{"compound": "garnet-type In2Ca3Si3O12", "system": "F_O defect, at the chemical potential limit most favorable to the defect", "method": "r2SCAN with HSE06 band edges", "formation energy with Fermi level at valence band top (charge +1) [eV]": -2.31, "formation energy with Fermi level at valence band top (charge -1) [eV]": 7.92}
{"compound": "scandium oxide chloride (ScOCl)", "space_group": "Pmmn, orthorhombic", "system": "O_Cl defect, at the chemical potential limit most favorable to the defect", "method": "r2SCAN+rVV10 with HSE06 band edges", "formation energy with Fermi level at valence band top (charge +1) [eV]": 1.50, "formation energy with Fermi level at valence band top (charge 0) [eV]": 2.60, "formation energy with Fermi level at valence band top (charge -1) [eV]": 4.22}
{"compound": "half-Heusler PtScSb", "system": "Se_Sb defect, at the chemical potential limit most favorable to the defect", "method": "r2SCAN with HSE06 band edges", "remark": "further charges may be stable", "formation energy with Fermi level at valence band top (charge +1) [eV]": 1.53, "formation energy with Fermi level at valence band top (charge 0) [eV]": 2.43}
{"compound": "Ga2CaP2", "space_group": "P63/mmc, hexagonal", "system": "S_P defect, at the chemical potential limit most favorable to the defect", "method": "r2SCAN with HSE06 band edges", "formation energy with Fermi level at valence band top (charge +1) [eV]": 1.69, "formation energy with Fermi level at valence band top (charge 0) [eV]": 2.26, "formation energy with Fermi level at valence band top (charge -1) [eV]": 2.98}
{"compound": "NaPrSe2O8", "space_group": "P-1, triclinic", "system": "Mg_Pr defect, host decomposition products as atomic reservoirs", "method": "r2SCAN with HSE06 band edges", "formation energy with Fermi level at valence band top (charge +1) [eV]": 2.52, "formation energy with Fermi level at valence band top (charge 0) [eV]": 3.60, "formation energy with Fermi level at valence band top (charge -1) [eV]": 4.31}
{"compound": "Hg3CdS4", "space_group": "I-42m", "system": "interstitial H, in the growth that favours it most", "method": "r2SCAN+rVV10 with HSE06 band edges", "formation energy with Fermi level at valence band top (charge +1) [eV]": 0.11, "formation energy with Fermi level at valence band top (charge 0) [eV]": 0.93}
{"compound": "wurtzite-derived Mg2PN3", "system": "vanadium-on-magnesium substitution, at the chemical potential limit most favorable to the defect", "method": "r2SCAN with HSE06 band edges", "formation energy with Fermi level at valence band top (charge +3) [eV]": -1.80, "formation energy with Fermi level at valence band top (charge +2) [eV]": -1.76, "formation energy with Fermi level at valence band top (charge 0) [eV]": 1.73, "formation energy with Fermi level at valence band top (charge -1) [eV]": 5.84, "formation energy with Fermi level at valence band top (charge -2) [eV]": 11.29}
{"compound": "sodium metathioborate (NaBS2)", "space_group": "R-3c, rhombohedral", "system": "F_S defect, 18e site, x = 0.24, y = 0, z = 0.25, in the growth limit that most favours the defect", "method": "r2SCAN with HSE06 band edges", "formation energy with Fermi level at valence band top (charge +1) [eV]": -0.52, "formation energy with Fermi level at valence band top (charge 0) [eV]": 2.00, "formation energy with Fermi level at valence band top (charge -1) [eV]": 5.45}